Simulation summary

Ga2Ag2SeTe3 (space group C2, #5) was studied in DFT-r2SCAN, where its volume of the unit cell equals 466.1 Å³, its number of formula units Z equals 2 and its volume per atom equals 29.13 Å³.

Within r²SCAN+rVV10, BiIrBa2N (space group P4/mmm, #123) is found to have a volume of the unit cell of 139.0 Å³ and a number of formula units Z of 1.

Bi4YLa3 (space group Cmmm, #65) was studied in r²SCAN+rVV10, where its volume of the unit cell (16 atoms) equals 561.0 Å³ and its volume per atom equals 35.06 Å³.

Within DFT-PBEsol, Cd2CaS3 (space group Cmmm, #65) is found to have a volume of the unit cell (12 atoms) of 283.8 Å³ and a volume per atom of 23.65 Å³.

Within DFT-PBEsol, HfTa5C6 (space group P-3m1) is found to have a volume of the unit cell (12 atoms) of 133.8 Å³ and a volume per atom of 11.15 Å³.

C6H8Cl2N4 (space group C2/c, #15) was studied in r²SCAN+rVV10, where its volume of the unit cell equals 864.0 Å³ and its number of formula units Z equals 4.

Ir3Rh4Fe2 (space group C2/m, #12) was studied in DFT-r2SCAN, where its volume of the unit cell (18 atoms) equals 244.8 Å³ and its volume per atom equals 13.60 Å³.

ZnAuLa (space group Pnma, #62) was studied in DFT-HSE06, where its volume of the unit cell equals 276.8 Å³, its number of formula units Z equals 4 and its volume per atom equals 23.07 Å³.

SrCdO2 (space group R-3m) was studied in DFT-r2SCAN, where its volume of the unit cell (hexagonal axes) equals 178.2 Å³, its number of atoms in the cell equals 12 and its volume per atom equals 14.85 Å³.

La4Ge3 (space group I-43d, #220) was studied in DFT-r2SCAN, where its volume of the unit cell (28 atoms) equals 829.6 Å³ and its volume per atom equals 29.63 Å³.

Within GFN1-xTB (tight binding), Pd7Pb (space group Fm-3m) is found to have a volume of the unit cell of 524.6 Å³, a number of formula units Z of 4 and a volume per atom of 16.39 Å³.

Within DFT-PBEsol, Ba6SSe3Te2 (space group C2/m, #12) is found to have a volume of the unit cell of 881.8 Å³ and a number of atoms in the cell of 24.

Within DFT-PBEsol, BAl2P2As (space group I-4m2) is found to have a volume of the unit cell (Z = 2) of 215.7 Å³.

Within WC, β-BeO is found to have a volume of the unit cell of 58.16 Å³ and a number of formula units Z of 4.

Within SevenNet-0 (machine-learned potential), VCrB2 (space group P-1) is found to have a volume of the unit cell (16 atoms) of 140.0 Å³.

Al2Co4WTa (space group P4/mmm, #123) was studied in TPSS (remark: doubtful), where its volume of the unit cell (Z = 1) equals 102.2 Å³.

TiIn2Se5 (space group C2/m, #12) was studied in DFT-r2SCAN, where its volume of the unit cell (32 atoms) equals 838.7 Å³.

Within DFT-r2SCAN, Ir5Mn3 (space group Cmmm, #65) is found to have a volume of the unit cell (Z = 2) of 220.5 Å³.

Pb4SSeTe2 (space group Pmm2, #25) was studied in DFT-PBE, where its volume of the unit cell equals 255.0 Å³ and its number of formula units Z equals 1.

Within DFT-PBEsol, AlHf3N (space group Cmcm, #63) is found to have a volume of the unit cell (20 atoms) of 327.0 Å³ and a volume per atom of 16.35 Å³.

AuAgBr2Cl2 (space group C2/c, #15) was studied in r²SCAN+rVV10, where its volume of the unit cell (Z = 4) equals 619.2 Å³ and its volume per atom equals 25.80 Å³.

Ta2NbPtS8 (space group Pmm2) was studied in r²SCAN+D3(BJ), where its volume of the unit cell equals 234.1 Å³ and its number of atoms in the cell equals 12.

Within BEEF-vdW, CoCrVNb (space group I4/mmm, #139) is found to have a volume of the unit cell (Z = 4) of 216.3 Å³.

Within SevenNet-l3i5 (machine-learned potential), Li4NiPtSe4 (space group Cm) is found to have a volume of the unit cell (Z = 2) of 360.5 Å³.

Within DFT-PBEsol, Ti3ZrN4 (space group Pm-3m, #221) is found to have a volume of the unit cell of 80.38 Å³ and a number of formula units Z of 1.

Bi3SbTe6 (space group R3m, #160) was studied in GFN1-xTB (tight binding), where its volume of the unit cell (hexagonal axes, Z = 3) equals 905.5 Å³.

Zr3Ti3Sn2Ge (space group P-62m) was studied in HISS+SOC, where its volume of the unit cell (9 atoms) equals 176.5 Å³.

Within DFT-r2SCAN, MgS (space group Cmcm) is found to have a volume of the unit cell (24 atoms) of 445.9 Å³.

Within r²SCAN+SOC, Al4Pt2RhMo (space group P4mm, #99) is found to have a volume of the unit cell (Z = 1) of 113.7 Å³.

Within DFT-HSE06, Zr8K15ClO24 (space group P1, #1) is found to have a volume of the unit cell (Z = 1) of 875.5 Å³.

Li2MnZr6Cl15 (space group I4/mmm) was studied in r²SCAN+rVV10, where its volume of the unit cell (48 atoms) equals 1092 Å³.

AgAlO2 (space group P63/mmc) was studied in SevenNet-l3i5+D3(BJ) (machine-learned potential), where its volume of the unit cell (8 atoms) equals 88.92 Å³.